K3NaV2Cl9 (C2/m, No. 12) by r²SCAN+U+rVV10 → energy above hull (E_hull) 40 meV per atom, ρ_calc 2.52 g/cm3